Simulation summary

r2SCAN+D3(BJ) predicts that MnF6 (space group R-3) has a unit cell volume (hexagonal axes) of 251.0 Å³ and a number of atoms in the cell of 21.
PBE predicts that CaNi₂Ga₂Al (space group #63) has a cell volume of 397.9 Å³ and a number of atoms in the cell of 24.
PBEsol gives Ge₂SnSiC₆ (space group #8) a cell volume V of 218.8 Å³ and a number of formula units Z of 2.
HSE06+D3 predicts that Sn₂PtS₃Se₃ (space group #156) has a cell volume V of 208.9 Å³, a number of atoms in the cell of 9 and a volume per atom of 23.21 Å³.